Calculated properties

TaTiSi4 (F222) / PBE / cell volume (Z = 4) 346.3 Å³
TaNb₂Al (P4/mmm) / PBEsol / cell volume V (Z = 1) 68.25 Å³